Calculated properties

[DFT-HSE06] H2CdO2 [Cm], +3% biaxial strain in the (001) plane, other dimensions held: calculated direct band gap = 3.498 eV
[r2SCAN+U] Cu3HgO4 [P-1]: calculated density = 7.91 g/cm3